We ran r²SCAN on LaEuO2I2 (space group P4mm) (remark: the magnetic order is undecided) and found that its largest atomic moment is 6.07 μB, its magnetisation is 0.44 T, its size of the spin polarisation at Fermi level is 88 % and its lead of parallel spins over the best other order is 1 meV per magnetic atom.

We ran r²SCAN on Mo3RuN4 (space group P-6m2, #187) and found that its lowest optical phonon at the zone centre (negative if imaginary) is -219.1 cm⁻¹.

When AuPdLu (space group I4mm, #107) is calculated with r²SCAN, the energy of formation is -0.90 eV per atom.

We ran GGA-PBEsol on GeSi2O6 (space group C222, #21) ((010)-plane biaxial strain: -1.6%) and found that its calculated band gap is 4.45 eV.

When germanium difluoride (GeF2) (space group I-4, #82) is calculated with r²SCAN+rVV10, the energy of formation is -2.19 eV per atom. As measured, GeF2 (P212121) has a formation enthalpy of -157.3 kcal/mol (single crystal, 298 K, fluorine bomb calorimetry).

When AlRu3 (space group Immm, #71) is calculated with WC, the density of states within about 0.2 eV of the Fermi level is 0.923 states/eV per atom and the mean Fermi velocity is 3.201 10⁵ m/s.

We ran r²SCAN on Zr2Mn2InAl (space group Cmcm) and found that its density is 6.51 g/cm³, its energy above competing phases is -6 meV/atom, its cohesive energy is 4.33 eV/atom and its states at Fermi level is 0.46 per eV per atom.

We ran r²SCAN+rVV10 on CsGeI2Br (space group Pm, #6) and found that its energy of formation is -1.03 eV per atom.

We ran r²SCAN on Pb2TiTcO6 (space group C2/m) and found that its density is 8.78 g/cm³, its energy above competing phases is 11 meV/atom and its cohesive energy is 5.37 eV/atom.

When RuPa2Si3 (space group P6/mmm, #191) is calculated with r²SCAN, the density is 9.57 g/cm³, the energy above competing phases is 5 meV/atom, the cohesive energy is 6.20 eV/atom and the states at Fermi level is 1.06 per eV per atom.

When SnRbICl2 (space group Pnma, #62) is calculated with r²SCAN+rVV10, the volume is 34.1 Å³ per atom.

When MoTi (space group Fd-3m, #227) is calculated with GGA-PBEsol, the volume is 15.4 Å³ per atom.

We ran r²SCAN on BaAu2O4 (space group I41/a) and found that its net moment is 0.00 μB per atom.

When LaNaGe (space group Pnma, #62) is calculated with r²SCAN, the density is 4.77 g/cm³, the energy above competing phases is 86 meV/atom, the cohesive energy is 3.54 eV/atom and the states at Fermi level is 0.03 per eV per atom.

We ran r²SCAN on YBe2Al2 (space group I4/mmm) and found that its phonon-limited resistivity at 300 K along the best direction in r2SCAN is 7.72 μΩ cm, its ratio of the highest to the lowest resistivity by direction in r2SCAN is 1.84, its phonon-limited resistivity at 77 K by Ziman's formula in r2SCAN is 0.69 μΩ cm, its rise of the phonon-limited resistivity with temperature at 300 K is 0.45 % per K, its Drude lifetime of the electrons at 300 K in r2SCAN is 20.4 fs and its plasma energy in r2SCAN is 5.13 eV.

We ran DFT-LDA on a 2D sheet of tantalum(IV) sulfide (TaS2) (parallel-stacked bilayer with S directly above non-interfacial S) and found that its density of states within about 0.2 eV of the Fermi level is 0.494 states/eV per atom.

When a neutral La-on-Ba antisite defect in TaLaBa2O6 (space group C2/m, #12) (30-atom cell, μi = μi(pure element)) is calculated with MACE-MPA-0 (machine-learned potential), the defect formation energy is -0.37 eV.

When B2AsSb (space group R3m, #160) (8 GPa) is calculated with HSE06@PBE, the calculated smallest direct gap is 2.502 eV.

We ran PET-MAD-S 1.6 (machine-learned potential) on Sn2Ni3Te2 (space group R-3m, #166) and found that its bulk modulus is 69 GPa.

We ran vdW-DF-cx on Tl2BiF5 (space group Fmm2) and found that its net moment is 0.00 μB per atom.

We ran r²SCAN+rVV10, from the Fermi surface on Tl5Te3 (space group I4/mcm, #140) and found that its mean plasma frequency is 2.34 eV.

We ran r²SCAN on WTaC (space group P3m1, #156) (lattice fixed to that of TaNbC) and found that its lowest optical phonon at the zone centre (negative if imaginary) is 119.1 cm⁻¹, its resistivity from phonons at 300 K (in the basal plane) is 16.88 μΩ cm, its resistivity from phonons at 300 K (along c) is 14.06 μΩ cm, its electron-phonon coupling constant λ is 0.440 and its electrons' mean free path at 300 K is 7.350 nm.

When NiNaF4 (space group Cmc21, #36) (transition: Néel) is calculated with r²SCAN+U fit to orders, Monte Carlo, the Néel temperature by the fit to orders is 94 K.

When K2CsP (space group P63mc, #186) is calculated with r²SCAN+rVV10, the calculated band gap is 0.45 eV.

When MgLi9B9 (space group Cm, #8) is calculated with r²SCAN, the energy of formation is -0.20 eV per atom.

We ran HSE06@PBE on Ga4P3As (space group P-4m2, #115) and found that its calculated smallest direct gap is 2.198 eV.

When RuZrBa3O7 (space group I4mm, #107) is calculated with r²SCAN, the density is 6.50 g/cm³, the energy above competing phases is 22 meV/atom, the cohesive energy is 5.98 eV/atom and the states at Fermi level is 0.26 per eV per atom.

We ran r²SCAN+D4 on La2Pt2CdH5 (space group P4/mbm) and found that its density is 9.14 g/cm³ and its states at Fermi level is 0.42 per eV per atom.

We ran GGA-PBEsol on InAl2GaO6 (space group R3, #146) (remark: doubtful) and found that its hole mass (harmonic mean over directions) is 1.853 m_e.

When TiTa2Ru3 (space group P4/mmm) is calculated with r²SCAN, the density of states within about 0.2 eV of the Fermi level is 0.875 states/eV per atom.

We ran r²SCAN+rVV10 on TiLi2TeO6 (space group Pnn2, #34) and found that its net moment is 0.00 μB per atom.

When FeRu4Si3 (space group Im-3m) is calculated with r²SCAN+rVV10, the calculated band gap is 0.00 eV.